Calculated properties

r2SCAN meta-GGA gives lead orthosilicate [Pnma, #62] a unit cell volume of 430.9 Å³ and a number of formula units Z of 4.

PET-OMat-S (machine-learned potential) gives Nb3VC2N2 [Pmm2] a unit cell volume of 86.70 Å³, a number of formula units Z of 1 and a volume per atom of 10.84 Å³.

r2SCAN meta-GGA predicts that TaWTiC3 [P3m1, #156] has a unit cell volume of 63.17 Å³ and a number of atoms in the cell of 6.

HSE06+D3(BJ) gives BiSbSeTe2 [P2/m, #10] a unit cell volume of 296.2 Å³, a number of formula units Z of 2 and a volume per atom of 29.62 Å³.

r2SCAN meta-GGA predicts that Rh7Sc4P6 [Im-3m, #229] has a unit cell volume of 498.1 Å³ and a number of formula units Z of 2.

r2SCAN+rVV10 predicts that SnVTiC [P-3m1, #164] has a unit cell volume of 112.2 Å³, a number of formula units Z of 2 and a volume per atom of 14.03 Å³.

r2SCAN meta-GGA gives cubic perovskite barium ruthenate a unit cell volume of 65.25 Å³ and a number of atoms in the cell of 5.

EAM (force field) gives W3Ta4 [Cm, #8] a unit cell volume of 237.5 Å³, a number of atoms in the cell of 14 and a volume per atom of 16.97 Å³.

GGA-PBEsol predicts that Al4SiC4 [P63mc, #186] has a unit cell volume (Z = 2) of 202.0 Å³.

r2SCAN meta-GGA gives GaBaH5 [Pmn21, #31] a unit cell volume of 196.4 Å³ and a number of atoms in the cell of 14.

r2SCAN meta-GGA predicts that NiCeAs [P-6m2, #187] has a unit cell volume (3 atoms) of 58.38 Å³.

HSE12s gives MnInAl [P42/mmc] (remark: not the ground state; doubtful) a unit cell volume (6 atoms) of 132.8 Å³.

r2SCAN+rVV10 gives Pb2Ba5I2 [Cmce, #64] a unit cell volume of 1659 Å³ and a number of atoms in the cell of 36.

HSE06 hybrid DFT predicts that Al3AgFe2 [P4/mmm, #123] has a unit cell volume (6 atoms) of 79.28 Å³ and a volume per atom of 13.21 Å³.

MACE-MPA-0 (machine-learned potential) gives Cd2MgSTe2 [P3m1, #156] a unit cell volume of 193.3 Å³ and a number of formula units Z of 1.

HISS predicts that magnesium molybdate [C2/c, #15] has a unit cell volume (Z = 4) of 270.4 Å³ and a volume per atom of 11.27 Å³.